Calculated properties

According to r²SCAN, K2TiO2S (Cmcm) has a magnetization M of 0.00 Bohr magnetons per atom. According to r²SCAN, Cs2KMoBr6 (Fm-3m) (on the lattice of Cs2KMoCl6) has a magnetization M of 0.30 Bohr magnetons per atom. At the MS0 level, CrAu3 (Pm-3m) (parallel spin configuration) shows a magnetization M of 1.14 Bohr magnetons per atom. At the r²SCAN level, ScZrMnCo3 (R3m) shows a magnetization M of 0.87 Bohr magnetons per atom. At the r2SCAN+U level, MgMnSc2O6 (R-3) shows a magnetization M of 0.30 Bohr magnetons per atom. At the GGA-PBEsol level, TiTa2Fe3 (P4/mmm) shows a magnetization M of 0.28 Bohr magnetons per atom. According to HSE, GdPt2Si2(100) (P4/nmm) (8.3-Å-thick slab) has a magnetization M of 1.41 Bohr magnetons per atom. According to r2SCAN+rVV10, Bi2GaSnTe6 (P-3m1) has a magnetization M of 0.00 Bohr magnetons per atom.